Computed values

* Ca8Rh2Zn (Cm): r²SCAN average QTAIM charge of Ca 1.11 e, average QTAIM charge of Rh -3.31 e, average QTAIM charge of Zn -2.28 e
* ScMg5 (P4/mmm): r²SCAN average QTAIM charge of Sc 0.72 e, average QTAIM charge of Mg -0.14 e
* ZnPtSc<sub>2</sub> (P4/mmm): r²SCAN average QTAIM charge of Sc 1.57 e, average QTAIM charge of Pt -1.94 e, average QTAIM charge of Zn -1.21 e
* NaH<sub>5</sub>P<sub>2</sub>O<sub>6</sub> (Cc): r²SCAN average QTAIM charge of Na 0.90 e, average QTAIM charge of H 0.17 e, average QTAIM charge of P 3.67 e, average QTAIM charge of O -1.52 e
* Mn<sub>3</sub>Cd<sub>5</sub>Cl<sub>16</sub> (Cm): r2SCAN+U+rVV10 average QTAIM charge of Cd 1.22 e, average QTAIM charge of Mn 1.46 e, average QTAIM charge of Cl -0.66 e
* Pt<sub>4</sub>Ni<sub>3</sub>Nb<sub>2</sub> (C2/m): r²SCAN average QTAIM charge of Nb 1.56 e, average QTAIM charge of Ni -0.02 e, average QTAIM charge of Pt -0.76 e
* NbCu<sub>3</sub>Te<sub>2</sub>Se<sub>2</sub> (Cmm2): r2SCAN+rVV10 average QTAIM charge of Cu 0.24 e, average QTAIM charge of Nb 1.41 e, average QTAIM charge of Te -0.39 e, average QTAIM charge of Se -0.67 e
* ZnNi<sub>4</sub>Mg (F-43m): r²SCAN average QTAIM charge of Mg 1.63 e, average QTAIM charge of Ni -0.46 e, average QTAIM charge of Zn 0.23 e
* Ca2ZnHfS5 (Cmc21): r²SCAN average QTAIM charge of Ca 1.55 e, average QTAIM charge of Zn 0.93 e, average QTAIM charge of Hf 2.27 e, average QTAIM charge of S -1.26 e
* Al<sub>2</sub>Sr<sub>3</sub>P<sub>4</sub> (C2/c): r²SCAN average QTAIM charge of Sr 1.46 e, average QTAIM charge of Al 2.13 e, average QTAIM charge of P -2.16 e
* sigma-nickel(II) pyrophosphate: r2SCAN+U average QTAIM charge of Ni 1.44 e, average QTAIM charge of P 3.91 e, average QTAIM charge of O -1.53 e
* Zn<sub>5</sub>Hf (P-62m): r²SCAN average QTAIM charge of Hf 1.45 e, average QTAIM charge of Zn -0.29 e